Simulation summary

When C on O's site in amorphous TeO2 is calculated with HSE06 (remark: this method failed its lab check; a learned potential made the glass), the site-to-site standard deviation of the ε(+2/0) transition level relative to the valence band maximum is 0.32 eV and the site-to-site standard deviation of the ε(0/-2) transition level relative to the valence band maximum is 0.19 eV.

We ran r²SCAN+rVV10 on TlPdH2Cl8 in P-1 and found that its effective mass of electrons at an angle of 7° to the normal of the ab plane is 5.7 m₀ and its electron effective mass along a direction 6° from [1−10] is 8.1 m₀.